Computed values

crystal  symmetry  functional  result
La2Pt2Sn  Cmmm, no. 65  r2SCAN  cell volume (Z = 2) 252.4 Å³
Rb6Au2IBr3  C2, no. 5  PBEsol  cell volume 1001 Å³; number of formula units Z 2